Calculated properties

formula & space group & case & functional & remark & result \\
\hline
orthorhombic TaRh6In5 & No. 65 & - & r2SCAN & - & Ta 5d partial density of states at the Fermi level per eV per Ta atom 0.46; Rh 4d partial density of states at the Fermi level per eV per Rh atom 0.39; In 5s partial density of states at the Fermi level per eV per In atom 0.023; In 5p partial density of states at the Fermi level per eV per In atom 0.19 \\
monoclinic C8H4Cu3N7 & No. 15 & - & r²SCAN+rVV10 & - & n-type DOS effective mass 15 m_0; conduction band effective density of states N_c at room temperature 1.4e+21 cm⁻³; CB1–CB2 separation 0.00 eV; hole effective mass m_p* 6.4 m_0; density-of-states mass m_d* for holes 11 m_0; effective DOS N_v (T = 300 K) 8.7e+20 cm⁻³ \\
monoclinic Sr2NiGa2 & No. 12 & - & r2SCAN & - & ⟨V_Bader⟩(Sr) 21.6 Å3; ⟨V_Bader⟩(Ni) 21.8 Å3; ⟨V_Bader⟩(Ga) 30.3 Å3 \\
(150) C49 TiSi2 surface & - & - & r2SCAN & - & surface energy γ 1.8 J/m^2 \\
trigonal LaY2S3 & No. 164 & - & r2SCAN & - & reflectance at 450 nm 29 %; reflectance at 550 nm 59 %; reflectance at 633 nm 77 %; reflectance at 650 nm 80 % \\
BaSeI & Immm & - & r2SCAN & - & lowest optical phonon frequency at Γ (imaginary shown as negative) 40.44 1/cm; average κ_L at room temperature 1.492 W/(m·K); direction-averaged lattice contribution to the thermal conductivity at room temperature with every element isotopically pure 1.494 W/(m·K) \\
Na4B2O5 & C2/c & - & r2SCAN & - & Na phonon band center 203 1/cm; B phonon band center 896 1/cm; O phonon band center 468 1/cm \\
monoclinic SnV4O12 & No. 5 & Co-for-Sn substitution & r²SCAN, against HSE06's band edges & - & donor CTL below the CB minimum 3.47 eV; acceptor transition level relative to the valence band maximum 1.82 eV; ionization energy of the deepest defect level, measured from the nearer band edge 1.82 eV; defect luminescence band maximum 2.41 eV; classical carrier capture barrier ΔE_b 2.47 eV \\
rhombohedral CoAlO3 & No. 148 & - & HSE06 & - & ion-clamped dielectric constant 4.63; index of refraction 2.15; birefringence magnitude 0.052; sub-bandgap reflectance 0.134; electronic polarizability α_e 5.58 Å³ per formula unit \\
monoclinic Ba12Pt5As & No. 12 & - & r²SCAN+rVV10 & - & bulk modulus B_0 16 GPa \\
(10-10) hexagonal K6CoS4 surface & No. 186 & outermost layer K, subsurface 2 K & r²SCAN+rVV10 & - & surface energy γ 0.4 J/m^2 \\
monoclinic BaCaCrF7 & No. 13 & - & r²SCAN+U shifted to the HSE06 gap & - & refractive index at 589 nm for light polarized almost perpendicular to the bc plane 1.53; refractive index along the b axis at 589 nm 1.53; refractive index (589 nm, 10° from c) 1.55 \\
orthorhombic LaBiSe3 & No. 63 & - & r²SCAN+rVV10 & - & V/N 28 Å^3/atom \\
triclinic GaAl2As2Sb & No. 1 & neutral Ga on the As site (site 2 of 4), 48-atom supercell, referenced to the pure elements & PBEsol & doubtful & E_f 2.1 eV \\
tetragonal EuIrSi3 & No. 107 & - & r2SCAN & - & mean linear CTE at room temperature 9.8 10⁻⁶/K; mean coefficient of linear thermal expansion from 300 to 1000 K 10.6 10⁻⁶/K; coefficient of thermal expansion at room temperature in the full quasiharmonic approximation 10.3 10⁻⁶/K; electronic contribution to the thermal expansion coefficient 0.1 10⁻⁶/K; average Gruneisen parameter at room temperature 1.62; thermal pressure coefficient at room temperature 3.5 MPa/K \\
Nb3Fe8Sn & P3m1 & - & r²SCAN + SOC & - & MAE per unit volume -0.24 MJ/m³; magnetocrystalline energy -0.032 meV per magnetic atom; μ₀M_spin 1.21 T \\